Simulation summary

Ge2S3 (R-3), +1% uniaxial strain along [0001]
functional: DFT-HSE06
theoretical direct gap E<sub>g</sub>,dir: 1.089 eV

orthorhombic O4 Si1 Ti1 (No. 65), at 15 GPa
functional: DFT-HSE06
theoretical direct gap E<sub>g</sub>,dir: 2.712 eV

tetragonal Cu4 La2 Mg1 Si3 (No. 115)
functional: DFT-r2SCAN
unscreened plasma energy of the conduction electrons: 4.13 eV
lowest of the three principal unscreened plasma energies: 3.64 eV
lowest plasmon energy ħω_pl: 14.12 eV
solar absorptance at zero transmittance: 46 %
visible transmittance T<sub>vis</sub> at a film thickness of 10 nm: 28 %
energy width ΔE of the hyperbolic window: 0.00 eV

orthorhombic Fe1 Mn1 Ru2 Sc2 (No. 40)
functional: DFT-r2SCAN
site magnetic moment (max.): 3.17 μ_B
saturation magnetic polarisation J<sub>s</sub>: 0.00 T
Fermi-level spin polarization magnitude: 0.00 %
E(lowest non-FM order) − E(FM): -24 meV per magnetic atom

orthorhombic B1 C1 Fe2 Zr1 (No. 63)
functional: DFT-r2SCAN
density of electronic states at ε<sub>F</sub>: 0.36 per eV per atom

non-crystalline Hf<sub>0.82</sub>Sc<sub>0.12</sub>Si<sub>0.06</sub>O<sub>x</sub>N<sub>y</sub> (N/(N+O) = 0.3)
functional: DFT-r2SCAN
remark: a learned potential made the glass
static dielectric constant: 22.723

tetragonal I1 Te4 Y5 (No. 87), temperature: 300
functional: r²SCAN+rVV10
remark: without scattering by electrons; metallic, and in good metals electrons carry most of the heat; the lattice part leaves out scattering by electrons, so may be too high
lattice thermal conductivity along the most conductive direction at 300 K (BTE, r2SCAN): 3.96 W/(m K)
isotropic average of the lattice thermal conductivity tensor at 300 K without isotopic disorder (phonon Boltzmann equation, r2SCAN meta-GGA): 1.91 W/(m K)
a-axis lattice thermal conductivity at 300 K (r2SCAN, phonon BTE): 0.88 W/(m K)
b-axis κ<sub>l</sub> at T = 300 K obtained by solving the BTE with the r²SCAN functional: 0.88 W/(m K)
phonon thermal conductivity along the c axis at 300 K from r2SCAN Boltzmann transport calculations: 3.96 W/(m K)

Be2TeS (I-42d)
functional: DFT-r2SCAN
remark: signs depend on the cell's orientation
SHG coefficient d<sub>14</sub>: -3.44 pm/V

cubic Sc1 W2 (No. 227), (210) slab
functional: DFT-r2SCAN
E<sub>surf</sub>: 2.69 J/m^2

rhombohedral Ca1 Ni9 Sr2 (No. 166)
functional: DFT-r2SCAN
Ni 3d electron count per atom (filled states): 8.9
E<sub>F</sub>-referenced center of mass of the occupied Ni 3d partial DOS: -1.73 eV

bilayer Ca3Cu2O4Br2
functional: r²SCAN+rVV10
remark: this method failed a lab check: normal stiffness
k<sub>n</sub>: 35.5 GPa/nm

rhombohedral I6 K2 Rb1 Y1 (No. 148)
functional: PET-OMat-S (machine-learned potential)
Hill-averaged shear modulus G<sub>H</sub>: 4.97 GPa
VRH Young's modulus: 12.71 GPa
elastic constant C<sub>11</sub>: 14.99 GPa
elastic constant C<sub>12</sub>: 8.32 GPa
elastic constant C<sub>13</sub>: 5.78 GPa
elastic constant C<sub>33</sub>: 16.65 GPa

tetragonal La2 Pd1 Pt3 Sn4 (No. 115)
functional: DFT-r2SCAN
λ<sub>dip</sub> (reflectance): 460 nm
reflectivity at the dip wavelength: 35 %

tetragonal ordered Mg<sub>0.5</sub>Cd<sub>0.5</sub>SiP<sub>2</sub> (No. 82), electrons
functional: r²SCAN + spin-orbit coupling
peak τ-scaled power factor σS²/τ at 300 K: 7.3 ×10¹⁰ W/(m K² s)
peak τ-scaled power factor σS²/τ at 600 K: 24 ×10¹⁰ W/(m K² s)
peak τ-scaled power factor σS²/τ at 900 K: 46 ×10¹⁰ W/(m K² s)

hexagonal Au1 Zn1 Zr1 (No. 187)
functional: DFT-r2SCAN
DOS at the Fermi level (SOC included): 0.52 per eV per atom

orthorhombic ordered Hg<sub>0.5</sub>Cd<sub>0.5</sub>S (No. 33), Cd monovacancy (V<sub>Cd</sub>)
functional: r²SCAN+rVV10 with HSE06 band edges
(2+/4+) CTL above the VBM: 0.05 eV
(2+/4+) CTL below the CBM: 1.27 eV
(0/2+) CTL above the VBM: 0.54 eV
(0/2+) CTL below the CBM: 0.78 eV
(2-/0) CTL above the VBM: 0.80 eV
(2-/0) CTL below the CBM: 0.52 eV

non-crystalline Zn<sub>0.42</sub>Sn<sub>0.27</sub>W<sub>0.18</sub>Si<sub>0.13</sub>O<sub>1.76</sub>
functional: r²SCAN+rVV10
remark: a learned potential made the glass
harmonic phonon specific heat at 100 K: 0.184 J/(g K)
harmonic phonon specific heat at 150 K: 0.264 J/(g K)
harmonic phonon specific heat at 200 K: 0.325 J/(g K)
harmonic phonon specific heat at 250 K: 0.372 J/(g K)
harmonic phonon specific heat at 300 K: 0.407 J/(g K)
harmonic phonon specific heat at 400 K: 0.455 J/(g K)

rhombohedral Lu1 Na1 S2 (No. 166), on the r2SCAN structure
functional: G0W0 from PBE
theoretical band gap: 3.74 eV

Cs2RbGe2Cl7 (C2/m)
functional: r²SCAN+rVV10
cell volume per atom: 31.7 Å3/atom

Al3O3N (Pnma)
functional: DFT-r2SCAN
stiffness coefficient c<sub>44</sub>: 198 GPa
stiffness coefficient c<sub>55</sub>: 203 GPa
stiffness coefficient c<sub>66</sub>: 95.0 GPa

hexagonal B1 O3 Sb1 Sr3 (No. 194), Sb on the O site (Sb<sub>O</sub>), in the growth that favours it most
functional: r²SCAN with HSE06 band edges
E<sub>f</sub>(q = +3, E<sub>F</sub> = E<sub>VBM</sub>): 1.34 eV
E<sub>f</sub>(q = +2, E<sub>F</sub> = E<sub>VBM</sub>): 1.54 eV
E<sub>f</sub>(q = +1, E<sub>F</sub> = E<sub>VBM</sub>): 2.18 eV
E<sub>f</sub>(q = 0, E<sub>F</sub> = E<sub>VBM</sub>): 3.95 eV
E<sub>f</sub>(q = -1, E<sub>F</sub> = E<sub>VBM</sub>): 5.86 eV

trigonal Be2 Mg1 N2 (No. 164), at 300 K
functional: DFT-r2SCAN
lattice thermal conductivity (k<sub>L</sub>): 41 W/(m K)
lattice contribution to thermal conductivity in the isotopically pure limit: 43 W/(m K)
lattice thermal conductivity of a polycrystal with 100 nm grains: 26 W/(m K)
lattice thermal diffusivity (D<sub>lat</sub>): 13 mm²/s
C<sub>V</sub>/V: 3.13 MJ/(m³ K)
anharmonic linewidth/frequency (heat-capacity-weighted, %): 0.71

orthorhombic Ir1 Ni3 Zn4 (No. 47)
functional: DFT-r2SCAN
energy width ΔE of the hyperbolic window: 0.00 eV
average interband dielectric loss factor ε″ over the 800–2500 nm band: 32

tetragonal Co2 Ge2 Zr1 (No. 139), +1.6% biaxial strain in the (110) plane
functional: DFT-HSE06
lowest optical-branch frequency at the BZ center (negative for an imaginary mode): 133.3 cm-1

monoclinic ordered Zr<sub>0.5</sub>Hf<sub>0.5</sub>SeTe (No. 10)
functional: HSE06+D3(BJ)
remark: without LO-TO splitting
highest-frequency Γ mode without LO–TO splitting: 243 cm-1

trigonal Ir1 O6 Te1 Zn1 (No. 163)
functional: DFT-r2SCAN
√⟨u_c²⟩ of Zn at 298 K: 0.093 Å
rms displacement of Zn perpendicular to c at 298 K: 0.085 Å
√⟨u_c²⟩ of Ir at 298 K: 0.064 Å
rms displacement of Ir perpendicular to c at 298 K: 0.052 Å
√⟨u_c²⟩ of Te at 298 K: 0.066 Å
rms displacement of Te perpendicular to c at 298 K: 0.055 Å

ZrPd2In2 (Pmmn)
functional: DFT-r2SCAN
In 5p electron count per atom (filled states): 2.2
E<sub>F</sub>-referenced center of mass of the occupied In 5p partial DOS: -2.72 eV

rhombohedral ordered Hg<sub>0.75</sub>Zn<sub>0.25</sub>S (No. 160)
functional: SevenNet-0 (machine-learned potential)
lowest optical-branch frequency at the BZ center (negative for an imaginary mode): 20.45 cm-1

LaPaPt2Ge2 (P-3m1)
functional: DFT-r2SCAN
La 5d electron count per atom (filled states): 2.0
E<sub>F</sub>-referenced center of mass of the occupied La 5d partial DOS: -2.51 eV
La 4f electron count per atom (filled states): 0.2
E<sub>F</sub>-referenced center of mass of the occupied La 4f partial DOS: -1.59 eV
Pa 6d electron count per atom (filled states): 2.9
E<sub>F</sub>-referenced center of mass of the occupied Pa 6d partial DOS: -3.40 eV

rhombohedral I8 Na6 Ti1 (No. 166)
functional: r²SCAN+U+rVV10
abs(m<sub>spin</sub>) on Ti (SOC): 1.74 μ_B
total spin moment M<sub>spin</sub> with spin–orbit coupling (SOC): 2.00 μB per formula unit

tetragonal Ca1 La1 Ni1 O4 (No. 107)
functional: r²SCAN+U
magnetic moment at the Ni site: 1.15 μ_B

hexagonal In1 Pd3 (No. 194)
functional: PET-MAD-S 1.6 (machine-learned potential)
lowest optical-branch frequency at the BZ center (negative for an imaginary mode): 55.60 cm-1